r2SCAN with HSE06 band edges predicts that interstitial N in MgGeN2 in I-42d (remark: further charges may be stable) has a trap level E_t − E_v (+/2+) of 0.78 eV, a trap depth E_c − E_t (+/2+) of 3.18 eV, an acceptor ionization energy (-/0) of 2.84 eV and a trap depth E_c − E_t (-/0) of 1.12 eV.